DFT-r2SCAN run on sanguite (potassium trichloridocuprate(II)) (P2_1/c) finished: rigidity modulus = 9.9 GPa, E = 25.0 GPa, Poisson's coefficient ν = 0.26, crystal density = 2.86 g/cm³, bulk modulus under hydrostatic loading = 16.4 GPa, universal anisotropy index (5G_V/GR + KV/KR − 6) = 0.89; vs experiment: density 2.86 g/cm³ (monoclinic)
DFT-r2SCAN run on LaRh2Cu3 (P6/mmm) finished: rigidity modulus = 37.2 GPa, E = 102 GPa, Poisson's coefficient ν = 0.37, crystal density = 9.27 g/cm³, bulk modulus under hydrostatic loading = 134 GPa, universal anisotropy index (5G_V/GR + KV/KR − 6) = 1.6
r2SCAN+rVV10 run on Sn4AsSe3 (I4/mmm) finished: density of electronic states at εF = 0.34 per eV per atom
DFT-r2SCAN run on Zn3P2S8 (P-4n2) finished: relative change in cell parameter a (%) for a relative volume change of 1% = 0.43, axial strain εc (%) at a volume strain of 1% = 0.14
DFT-r2SCAN run on VWMoRu (F-43m) finished: Drude plasma frequency = 5.51 eV, root-mean-square Fermi velocity = 4.54 ×10⁵ m/s, electrical resistivity times electron MFP = 7.94 ×10⁻¹⁶ Ω m², spin polarisation of the current = 32 %
r2SCAN+rVV10 shifted to the HSE06 gap run on CsSnBi (P63mc) finished: zero-frequency electronic refractive index = 3.82, optical dielectric constant = 14.6, n(589 nm) = 3.97, long-wavelength Δn = 0.456, Δn(589 nm) = 0.999, lowest photon energy with direct absorption coefficient α_dir ≥ 1 μm⁻¹ = 0.32 eV
DFT-r2SCAN run on Bi2MgO6 (P42/mnm), at 300 K finished: lattice thermal conductivity κL in the a direction = 13 W/(m·K), b-axis lattice thermal conductivity = 13 W/(m·K), κ_lat (c axis) = 14 W/(m·K)
DFT-r2SCAN run on Cu5Sn2S7 (C2) finished: bulk modulus B0 = 78 GPa
r2SCAN+rVV10 with HSE06 band edges run on Fm-3m SrS(100) on P4/nmm BaHfN2(001) finished: barrier height for holes going from SrS to BaHfN2 = -0.695 eV, barrier height for electrons going from BaHfN2 to SrS = 0.579 eV
r2SCAN+U shifted to the HSE06 gap run on KNiFeF6 (P312) finished: zero-frequency electronic refractive index = 1.46, optical dielectric constant = 2.12, n(589 nm) = 1.47, long-wavelength Δn = 0.028, Δn(589 nm) = 0.031, Abbe no. = 48
DFT-r2SCAN run on CaSc8In23 (P4/mmm) finished: bulk modulus B0 = 62 GPa
r2SCANh run on cubic rubidium trifluoromanganate finished: ΔEf = -3.09 eV/atom
DFT-r2SCAN run on KLuBeS3 (Cmcm) finished: m*_DOS (electrons) = 0.69 m_e, effective density of states for electrons at T = 300 K = 1.4e+19 cm⁻³, CB1–CB2 separation = 0.44 eV, hole effective mass mh* = 0.81 m_e, hole DOS effective mass = 1.7 m_e, effective density of states at the valence band edge at 300 K = 5.5e+19 cm⁻³
MS-PBEl run on Zr3Mo3N4 (R32), neutral N vacancy defect (site 2 of 2), 40-atom cell, μi = μi(pure element) (remark: doubtful: it includes the strain energy of another functional's geometry) finished: ΔEf = 2.20 eV
DFT-r2SCAN run on MgCd2S3 (Imm2), at 300 K finished: a-axis κph within one 100 nm crystallite = 5.7 W/(m·K), κL ∥ b (within one 100 nm grain) = 3.0 W/(m·K), single-grain lattice thermal conductivity κl (c axis, 100 nm grain) = 3.3 W/(m·K)
r2SCAN+SOC run on CuPt-ordered InAs0.5P0.5, holes (remark: The undoped crystal's own electrons and holes change the coefficient by 10 μV/K or more up to 10¹⁸ per cm³ at 600 K and up to 10¹⁹ at 900 K, and the second set's often at heavier doping and lower temperature too. Those values, of which some even have their sign reversed, hang on the gap, and on giving electrons and holes the same relaxation time. r2SCAN usually makes a gap too narrow. HSE06 gives these bands a gap of 0.74 eV) finished: peak relaxation-time-normalized power factor at 300 K with S at least 100 μV K⁻¹ in absolute value = 6.3 ×10¹⁰ W/(m K² s), peak relaxation-time-normalized power factor at 600 K with S at least 100 μV K⁻¹ in absolute value = 29 ×10¹⁰ W/(m K² s)
r2SCAN+SOC run on C14H13Cl2NO2S (P-1) finished: r2SCAN band gap with spin-orbit coupling = 3.72 eV
r2SCAN+rVV10 run on ordered Rb2Ge0.5Si0.5Te3 (P1) finished: average Bader volume of Rb = 30.8 Å³, average Bader volume of Ge = 20.7 Å³, average Bader volume of Si = 16.4 Å³, average Bader volume of Te = 53.8 Å³
DFT-r2SCAN run on V6CrSi (Pm-3), (201) surface finished: specific surface energy = 2.78 J/m^2
r2SCAN+rVV10 run on C38H32Cl4Si2 (P-1) finished: VB1–VB2 splitting = 0.11 eV
HISS run on VCo3Al2 (P4/mmm), +2.4% uniaxial strain along [001] finished: theoretical band gap = 0.00 eV
r2SCAN with HSE06 band edges run on KSrCoH6 (F-43m), native K interstitial finished: ε(+/0) − Ev = 4.17 eV, Ec − ε(+/0) = 0.20 eV
r2SCAN+rVV10 shifted to the HSE06 gap run on SrPb2GeTe4 (P2/m) finished: theoretical optical absorption onset relative to Eg = 0.36 eV, lowest photon energy with direct absorption coefficient α_dir ≥ 10 μm⁻¹ = 1.66 eV, α_dir(589 nm) = 68 per μm, ideal solar cell efficiency for a 0.5 μm thick absorber with direct absorption only = 22.7 %
DFT-r2SCAN run on ZrCuSiAs-type LaZnAsO, absolute temperature 600 K finished: upper cut-off frequency enclosing 50% of the integrated spectral thermal conductivity κ(ω) = 62 cm-1, upper cut-off frequency enclosing 90% of the integrated spectral thermal conductivity κ(ω) = 340 cm-1